{"compound": "Ga (gallium)", "space_group": "R-3m", "method": "r2SCAN meta-GGA", "lowest zone-center optical phonon frequency (negative if imaginary) [cm^-1]": 47.02}
{"compound": "Ba2BiNNi", "space_group": "P4/mmm", "method": "r2SCAN+rVV10", "L*": 69, "CIELAB a*": 6, "colour coordinate b*": 3, "chroma C*": 6}
{"compound": "PrZn5", "space_group": "P6/mmm", "method": "r2SCAN meta-GGA", "wavelength at the reflectance minimum [nm]": 510, "reflectance at the local minimum of the reflection spectrum [%]": 54}
{"compound": "Ag7Br12Rb", "space_group": "Im-3", "method": "r2SCAN+rVV10", "Bader volume averaged over Rb sites [Å3]": 27.7, "Bader volume averaged over Ag sites [Å3]": 19.4, "Bader volume averaged over Br sites [Å3]": 31.0}
{"compound": "C8H6Cl4CuN4", "space_group": "P2_1/c", "method": "r2SCAN+rVV10", "VB1–VB2 splitting in the spin channel of the VBM [eV]": 0.00}
{"compound": "ilmenite-type magnesium metastannate", "space_group": "R-3", "method": "r2SCAN meta-GGA", "atomic volume [Å³/atom]": 11.3}
{"compound": "Y4CNSe2", "space_group": "P2/m", "system": "B substituting for N, 1 in 4", "method": "r2SCAN meta-GGA", "density of states within about 0.4 eV of the Fermi energy [states/eV per atom]": 0.176}
{"compound": "CdPbSSe", "space_group": "P-6m2", "method": "PBEsol+U", "atomic volume [Å³/atom]": 24.1}
{"compound": "Au3CaLa", "space_group": "Cmcm", "method": "r2SCAN meta-GGA", "bulk modulus B0 [GPa]": 67}
{"compound": "BeMgTe2", "space_group": "I-42d", "method": "r2SCAN+rVV10", "stiffness matrix element C11 [GPa]": 73.7, "stiffness matrix element C12 [GPa]": 37.6, "stiffness matrix element C13 [GPa]": 38.5, "stiffness matrix element C33 [GPa]": 60.6, "stiffness matrix element C44 [GPa]": 31.1, "stiffness matrix element C66 [GPa]": 27.8}
{"compound": "ordered ZnSn0.5Ge0.5N2", "space_group": "Pmn2_1", "system": "(110) surface plane, outermost layer Sn, subsurface N", "method": "r2SCAN meta-GGA", "filled surface-state level above Ev [eV]": 0.15, "bulk CBM minus lowest unoccupied surface-state energy [eV]": 0.19, "tensile surface stress τ averaged over in-plane directions [N/m]": -0.5}
{"compound": "GaIrMnZn", "space_group": "F-43m", "method": "r2SCAN meta-GGA", "bare plasma frequency ωpl [eV]": 6.21, "RMS Fermi velocity [×10⁵ m/s]": 8.23, "ρλ [×10⁻¹⁶ Ω m²]": 11.1, "spin polarization P of the electric current [%]": 42}
{"compound": "AlTaO4 (aluminum tantalate)", "space_group": "I4_1md", "system": "substitutional iron impurity at the tantalum site, in the growth environment that most promotes this defect", "method": "r2SCAN with HSE06 band edges", "formation energy E_f of the defect with charge +1 for a Fermi level at the top of the valence band [eV]": 2.11, "formation energy E_f of the defect with charge 0 for a Fermi level at the top of the valence band [eV]": 2.03, "formation energy E_f of the defect with charge -1 for a Fermi level at the top of the valence band [eV]": 3.42, "formation energy E_f of the defect with charge -2 for a Fermi level at the top of the valence band [eV]": 5.20, "formation energy E_f of the defect with charge -3 for a Fermi level at the top of the valence band [eV]": 9.30}
{"compound": "Al3MnNi2Ti3", "space_group": "P-62m", "method": "r2SCAN meta-GGA", "atomic volume [Å³/atom]": 14.0}
{"compound": "Ca2O8Sn3", "space_group": "C2/m", "method": "r2SCANh", "calculated Eg (direct) [eV]": 4.48, "calculated E_gap with SO coupling [eV]": 4.21, "density [g/cm³]": 5.24, "E_compound − E_competing phases [meV/atom]": 20}
{"compound": "KS2O3 (potassium tetrathionate)", "space_group": "Cc", "method": "r2SCAN meta-GGA", "calculated bandgap [eV]": 4.16}
{"compound": "YHfRh", "space_group": "Imma", "method": "r2SCAN meta-GGA", "L*": 77, "CIELAB a*": 1, "colour coordinate b*": 2, "chroma C*": 3}
{"compound": "As2CSc6", "space_group": "P2_1/c", "method": "r2SCAN meta-GGA", "nearest-neighbour bond length d(Sc–C) [Å]": 2.25, "nearest-neighbour bond length d(Sc–As) [Å]": 2.71}
{"compound": "Na2BaCeCl8", "space_group": "P2/m", "method": "r2SCAN+rVV10", "Bader volume averaged over Na sites [Å3]": 10.0, "Bader volume averaged over Ba sites [Å3]": 25.7, "Bader volume averaged over Ce sites [Å3]": 17.9, "Bader volume averaged over Cl sites [Å3]": 31.6}
{"compound": "MgMn2(PO4)2F2", "space_group": "P1", "method": "r2SCAN+U", "atomic volume [Å³/atom]": 11.5}
{"compound": "Hf3Si", "space_group": "I4/mmm", "method": "r2SCAN meta-GGA", "atomic volume [Å³/atom]": 19.5}
{"compound": "C8H2Mn2O6", "space_group": "R-3", "method": "r2SCAN+rVV10", "electron DOS effective mass [m_e]": 7.1, "conduction-band effective DOS at 300 K [per cm³]": 4.8e+20, "energy difference from the first conduction band to the next with the same spin [eV]": 0.00, "valence-band density-of-states effective mass [m_e]": 11, "effective density of states in the valence band at 300 K [per cm³]": 8.6e+20, "VB1–VB2 splitting in the spin channel of the VBM [eV]": 0.00}
{"compound": "Ga8Ru3Y3", "space_group": "Immm", "method": "r2SCAN meta-GGA", "wavelength at the reflectance minimum [nm]": 500, "reflectance at the local minimum of the reflection spectrum [%]": 45}
{"compound": "BeAu on GaN(000-1)", "method": "r2SCAN meta-GGA", "areal energy density of the interface [J/m2]": 0.31}